Within DFT (r2SCAN), Mn2Mo [Fmmm] (remark: doubtful; another spin order may be lower) is found to have a magnetic moment of 4.98 μB/formula unit.
Ag2CdSiS4 [I-42m, #121] was studied in DFT (r2SCAN), where its magnetic moment equals 0.00 μB/formula unit.
Within r²SCAN+U, Na2Ti8RuVO22 [P1, #1] is found to have a magnetic moment of 0.00 μB per formula unit.
Within DFT (r2SCAN), Ni15Cu4Ga [P4/mmm, #123] is found to have a net magnetic moment per f.u. of 7.90 μB.
Within MS0, DyAu2Al2 [P4/nmm, #129] (remark: other calculations of this phase find no net moment) is found to have a net moment of 4.62 μB/formula unit.
Within DFT (r2SCAN), Ni3GaSnS2 [R-3m] is found to have a net magnetisation of 0.00 μB per formula unit.
CoO2 [C2/m, #12] was studied in DFT (r2SCAN), where its total spin moment equals 0.00 μB per formula unit.
Ga4GeO7 [Pmn21] was studied in DFT (r2SCAN), where its magnetic moment equals 0.00 μB per formula unit.
Within r²SCAN+SOC, Sr2FeO3 [Immm, #71] (remark: other calculations of this phase find no net moment) is found to have a magnetic moment of 3.01 μB per formula unit.
Within DFT (r2SCAN), ZrNbN [P4/nmm, #129] is found to have a total magnetic moment of 0.00 μB/formula unit.
TiFePb2O6 [Fm-3m, #225] was studied in DFT (PBEsol) (remark: another spin order may be lower), where its net magnetic moment per f.u. equals 2.0 μB.
Hg6(PF6)Te4F3 [P1, #1] was studied in DFT (r2SCAN), where its net magnetic moment equals 0.00 μB/formula unit.
Within r²SCAN+U, Cu20CrO12(AsO4)7 [P1, #1] (remark: the magnetic order is undecided) is found to have a magnetic moment per formula unit of 3.00 μB.
SrBeSiO4 [I-4, #82] was studied in DFT (r2SCAN), where its total spin moment per formula unit equals 0.00 μB.
Ni14ZnIn [Amm2, #38] was studied in DFT (r2SCAN), where its magnetic moment equals 8.6 μB per formula unit.
Ti4Mo2N7 [P-3m1, #164] was studied in DFT (r2SCAN), where its net moment equals 0.00 μB/formula unit.
Within DFT (r2SCAN), NiRh [I41/amd, #141] is found to have a total spin moment per formula unit of 1.7 μB.
antifluorite Rb2O [Fm-3m] was studied in DFT (r2SCAN), where its total magnetic moment per formula unit equals 0.00 μB.
Within DFT (r2SCAN), La2Pd17 [R-3m, #166] is found to have a magnetic moment per formula unit of 0.00 μB.
Within r²SCAN+rVV10, NiC6N2H4Br2 [Pmc21, #26] is found to have a net magnetic moment per f.u. of 2.00 μB.
Within DFT (PBE), Hf4NiCu [I422, #97] is found to have a magnetic moment of 0.00 μB per formula unit.
MgZn2O3 [Cmc21, #36] was studied in DFT (r2SCAN), where its magnetic moment equals 0.00 μB/formula unit.
Mn2RuAuSb2 [P-4m2] was studied in PBEsol+SOC (remark: another spin order may be lower), where its net magnetic moment equals 7.08 μB/formula unit.
Within r²SCAN+D4, Fe3Al2Si4 [Cmcm, #63] is found to have a net magnetic moment of 0.00 μB/formula unit.